| Formula | Symmetry | Functional | Result |
|---|---|---|---|
| Rh2S3 | Pbcn | RPBE | unit cell volume 325.4 Å³; number of formula units Z 4 |
| Nd2RuAl3 | P63/mmc | r2SCAN+rVV10 | cell volume V 242.5 Å³; number of formula units Z 2; volume per atom 20.21 Å³ |
| Mg3Zr2TiN6 | C2/m | HSE06 | unit cell volume (Z = 2) 259.8 Å³ |
| CaSiF6 | R-3 | r2SCAN | cell volume V (hexagonal axes, 24 atoms) 316.5 Å³; volume per atom 13.19 Å³ |
| ordered Sn0.5Si0.5C | Cm | HISS | unit cell volume (24 atoms) 311.9 Å³; volume per atom 13.00 Å³ |
| Hg4S3Se | I4/mmm | vdW-DF-C09 | cell volume V 330.4 Å³; number of formula units Z 2 |
| HgGeN2 | Pna21 | r2SCAN | unit cell volume (16 atoms) 216.5 Å³ |
| Mg3Sn | P63/mmc | PET-OMat-S (machine-learned potential) | cell volume 181.4 Å³; number of atoms in the cell 8; volume per atom 22.67 Å³ |
| Pb2GeSn | P3m1 | PET-MAD-S 1.6 (machine-learned potential) | unit cell volume 282.6 Å³; number of formula units Z 2 |
| Fe5Co2 | C2/m | r2SCAN | cell volume 160.6 Å³; number of atoms in the cell 14 |
| Ca2NI | P63/mmc | r2SCAN+rVV10 | volume of the unit cell (Z = 2) 179.3 Å³; volume per atom 22.41 Å³ |
| Sc4CoRh2In | R-3m | r2SCAN | unit cell volume (hexagonal axes) 427.2 Å³; number of atoms in the cell 24; volume per atom 17.80 Å³ |